First-principles data

According to the Bethe-Salpeter equation (on r2SCAN's bands), LiMoOCl₂F₃ in C2/m, #12 has an Eb^BSE (lowest singlet exciton) of 2.046 eV, an energy offset ΔE of the lowest optically bright exciton from the lowest singlet state of 308 meV, an energy spacing from the lowest singlet exciton (S1) to the first nondark one of 0.000 meV, a total oscillator strength of the first bright excitonic transition of 0.43 per nm³, an oscillator strength of the first bright exciton along its strongest polarization direction of 1.3 per nm³ and a singlet–triplet exchange splitting of the lowest exciton of 491.6 meV.